First-principles data

1. Nb3Ta7 intermetallic in C2/m: DFT (PBEsol) unit cell volume (20 atoms) 352.0 Å³, volume per atom 17.60 Å³
2. Cu2AsS3 in Cmc21: DFT (r2SCAN) unit cell volume (24 atoms) 472.3 Å³
3. W4Mo3 intermetallic in C2/m: EAM (force field) unit cell volume 222.2 Å³, number of formula units Z 2
4. Ti4KAs3O2 in P4/mmm: DFT (r2SCAN) unit cell volume 179.9 Å³, number of atoms in the cell 10
5. Gd2Ba5Te4Se4 in Cmmm: r²SCAN+rVV10 unit cell volume 1129 Å³, number of atoms in the cell 30, volume per atom 37.64 Å³
6. alpha-Sn in Fd-3m: PBE+D3(BJ) unit cell volume (8 atoms) 284.1 Å³
7. Sn3Pb3Si4Ge2 in Cm: DFT (r2SCAN) unit cell volume 691.9 Å³, number of formula units Z 2
8. InSb3STe3Se2 in Cm: rVV10 unit cell volume 610.7 Å³, number of atoms in the cell 20, volume per atom 30.54 Å³